{"compound": "γ-YPS", "system": "native O interstitial (O_i)", "method": "HSE06", "double donor level (2+/+) above E_v [eV]": 0.62, "double donor level (2+/+) below E_c [eV]": 6.10, "donor level (+/0) above E_v [eV]": 0.98, "donor level (+/0) below E_c [eV]": 5.74, "transition level (0/2-) above E_v [eV]": 2.90, "transition level (0/2-) below E_c [eV]": 3.82}